{"formula": "ScSbTe3", "sg": "No. 10", "xc": "DFT (LDA)", "unit-cell volume (Z = 2) [Å³]": 295.7, "volume per atom [Å³]": 29.57}
{"formula": "Mg2Cd2Se3S", "sg": "No. 44", "xc": "PET-OMAD-S (machine-learned potential)", "unit-cell volume (16 atoms) [Å³]": 331.7}
{"formula": "BaSrGe4As4", "sg": "No. 10", "xc": "vdW-DF3-opt1", "unit-cell volume [Å³]": 245.3, "number of formula units Z": 1}
{"formula": "MoCo5Pt6 intermetallic", "sg": "No. 71", "xc": "DFT-PBEsol", "unit-cell volume (24 atoms) [Å³]": 317.6}
{"formula": "Al3P2As", "sg": "No. 156", "xc": "DFT (LDA)", "unit-cell volume [Å³]": 124.5, "number of atoms in the cell": 6}
{"formula": "TiV2Mn intermetallic", "sg": "No. 71", "xc": "DFT-r2SCAN", "unit-cell volume [Å³]": 105.5, "number of atoms in the cell": 8}
{"formula": "In3AlB2N6", "sg": "No. 8", "xc": "DFT-PBEsol", "unit-cell volume [Å³]": 275.8, "number of formula units Z": 2}
{"formula": "SbO2F", "sg": "P42/mmc", "xc": "DFT-PBEsol", "unit-cell volume (Z = 2) [Å³]": 118.7, "volume per atom [Å³]": 14.84}
{"formula": "Janus PtSSe", "xc": "PBE+D3(BJ)", "unit-cell volume (Z = 1) [Å³]": 55.13}
{"formula": "beryllium cadmium zinc sulfide BeCd2Zn5S8", "sg": "No. 160", "xc": "DFT-HSE06", "unit-cell volume (hexagonal axes, Z = 3) [Å³]": 986.1}
{"formula": "In4NAs2Sb", "sg": "No. 160", "xc": "PET-OMat-S (machine-learned potential)", "unit-cell volume (hexagonal axes) [Å³]": 662.5, "number of atoms in the cell": 24}
{"formula": "Mn3Si2Se6", "sg": "No. 163", "xc": "r2SCAN+rVV10", "unit-cell volume [Å³]": 484.4, "number of formula units Z": 2}
{"formula": "FeCo2NiB2", "sg": "Fmm2", "xc": "TPSS", "unit-cell volume (24 atoms) [Å³]": 207.6, "volume per atom [Å³]": 8.649}
{"formula": "strontium scandium oxide Sr2Sc2O5", "sg": "No. 123", "xc": "r2SCAN+D3(BJ)", "unit-cell volume [Å³]": 128.3, "number of atoms in the cell": 9}
{"formula": "Fr3NaBrCl3", "sg": "Amm2", "xc": "DFT-HSE06", "unit-cell volume (16 atoms) [Å³]": 669.2}
{"formula": "lithium manganese iridium oxide LiMnIrO6", "sg": "No. 162", "xc": "DFT-PBEsol", "unit-cell volume [Å³]": 187.8, "number of atoms in the cell": 18}
{"formula": "Y3Cu2Al7 intermetallic", "sg": "No. 166", "xc": "DFT-r2SCAN", "unit-cell volume (hexagonal axes) [Å³]": 658.1, "number of formula units Z": 3}
{"formula": "Sc4B3Bi", "sg": "No. 2", "xc": "DFT-r2SCAN", "unit-cell volume (64 atoms) [Å³]": 1066, "volume per atom [Å³]": 16.65}
{"formula": "Na2BaCeF8", "sg": "I-4m2", "xc": "DFT-r2SCAN", "unit-cell volume (Z = 2) [Å³]": 369.8, "volume per atom [Å³]": 15.41}
{"formula": "Rb3NbS2Te2", "sg": "Fmm2", "xc": "DFT-HSE06", "unit-cell volume [Å³]": 1272, "number of formula units Z": 4, "volume per atom [Å³]": 39.75}
{"formula": "La2Zn9Al8 intermetallic", "sg": "No. 166", "xc": "DFT-r2SCAN", "unit-cell volume (hexagonal axes) [Å³]": 980.4, "number of atoms in the cell": 57}
{"formula": "Sr2Y intermetallic", "sg": "No. 139", "xc": "MACE-MPA-0 (machine-learned potential)", "unit-cell volume [Å³]": 266.7, "number of atoms in the cell": 6, "volume per atom [Å³]": 44.45}
{"formula": "tantalum titanium vanadium nitride Ta3TiVN5", "sg": "No. 156", "xc": "DFT-r2SCAN", "unit-cell volume [Å³]": 101.6, "number of atoms in the cell": 10}
{"formula": "Sc3RuAl2", "sg": "P4/mmm", "xc": "DFT-r2SCAN", "unit-cell volume (6 atoms) [Å³]": 109.7}